DFT results

* BaPtGe3 (I4mm): r²SCAN bulk modulus 84 GPa
* Ce₂Sc₂Si₂C (I4/mmm): r²SCAN unscreened plasma energy of free electrons 1.26 eV, least unscreened plasma energy over polarisations 1.16 eV, lowest plasmon 13.86 eV, sunlight absorbed by an opaque piece 55 %, daylight through a 10 nm film 31 %, width of hyperbolic range 0.00 eV
* CsAg₄Mn₃Cl₁₂ (R32): r2SCAN+U+rVV10 formation energy -1.16 eV per atom
* TiMnGa (P6₃/mmc): r²SCAN states at the Fermi level per eV per atom of its element (Ti 3d) 0.47, states at the Fermi level per eV per atom of its element (Mn 3d) 0.29, states at the Fermi level per eV per atom of its element (Ga 4s) 0.018, states at the Fermi level per eV per atom of its element (Ga 4p) 0.22
* HfZr2NbS8 (C222): MS2 (remark: doubtful: it includes the strain energy of another functional's geometry) formation energy -1.38 eV per atom
* SrGd2O4 (Fd-3m): r²SCAN formation energy -3.48 eV per atom
* HfAgB (Cmcm): r²SCAN colour CIELAB (L*) 73, colour CIELAB (a*) 4, colour CIELAB (b*) 3, colour CIELAB (C*) 5
* NaAlAsH (P6₃mc): CAM-B3LYP calculated band gap 5.47 eV
* Pd3Au2Sn3 (R-3m): HSE bulk modulus 109 GPa
* KSb₄F₁₃ (I4̄): r²SCAN powder d 0.22 pm/V, largest d with pump and harmonic polarised alike 0.30 pm/V, Miller ratio 0.055 pm/V
* BaCoGa (P4/nmm): r2SCAN+rVV10 resistivity times mean free path along worst axis 50.3 ×10⁻¹⁶ Ω m², spin polarisation of current 17 %
* Mg₂InSbN₄ (Pmn2₁): r²SCAN largest Pockels coefficient 1.99 pm/V, largest n3r 26.4 pm/V, largest n3r over the permittivity along the field 2.54 pm/V
* Sc₁₂In₃Sn (P4/mmm): r²SCAN (remark: metallic, and in good metals electrons carry most of the heat) bulk over shear modulus 1.61, longitudinal sound speed 5.20 km/s, transverse sound speed 3.03 km/s, mean sound speed 3.36 km/s, Debye temperature 351 K, minimum lattice thermal conductivity 0.77 W/(m K)
* La₂O (P4/mmm): r²SCAN mean on site force constant (La) 70 N/m, mean on site force constant (O) 68 N/m
* BaVSbO6 (P-31c): r²SCAN field gradient Vzz (Ba) -7.45 ×10²¹ V/m², field gradient's asymmetry (Ba) 0.00, quadrupole coupling size (Ba) 42.5 MHz, highest NQR line (Ba) 21.2 MHz, field gradient Vzz (V) -0.57 ×10²¹ V/m², field gradient's asymmetry (V) 0.00
* double perovskite Ba₂CoReO₆: r2SCAN+U energy above hull 12 meV/atom, density 7.71 g/cm³, formation energy with spin-orbit coupling -2.426 eV/atom
* SnSe₂(0001) (P3̄m1)/SrCuAs(0001) (P6₃/mmc) interface: r2SCAN+rVV10 work of separation 0.985 J/m², shortest distance across 2.97 Å, interface dipole 3.09 eV
* Hg₃Be₂Se₃Te₂ (R3m), at 4 GPa: r²SCAN volume 22.0 Å³ per atom
* Zr2W3Si4 (Pnma): r²SCAN volume 15.6 Å³ per atom
* Ga₂SiGeO₆ (P31m): r²SCAN mean electron effective mass 0.33 electron masses
* Al₈P₄As₃Sb (P3m1), -2.25% [112̄0] uniaxial strain: r²SCAN lowest optical phonon at the zone centre (negative if imaginary) 35.97 cm⁻¹
* perovskite YTiO₃ (Pnma): MS2 formation energy -3.38 eV per atom
* ordered Sb₂Te₁.₅Se₁.₅ (Cm), mobile electrons: r2SCAN + spin-orbit coupling (remark: The undoped crystal's own electrons and holes change the coefficient by 10 μV/K or more up to 10¹⁸ per cm³ at 300 K, up to 10¹⁹ at 600 K and up to 10¹⁹ at 900 K, and the second set's often at heavier doping and lower temperature too. Those values, of which some even have their sign reversed, hang on the gap, and on giving electrons and holes the same relaxation time. r2SCAN usually makes a gap too narrow. HSE06 gives these bands a gap of 0.06 eV) Seebeck coefficient at 600 K (doping 1e+18 per cm³) 1 μV/K, Seebeck coefficient at 600 K (doping 1e+19 per cm³) -138 μV/K, Seebeck coefficient at 600 K (doping 1e+20 per cm³) -110 μV/K
* ordered Sn₀.₇₅Ge₀.₂₅O₂ (Immm), 300 K: r²SCAN lattice thermal conductivity (a) 34 W/(m K), lattice thermal conductivity (b) 22 W/(m K), lattice thermal conductivity (c) 23 W/(m K)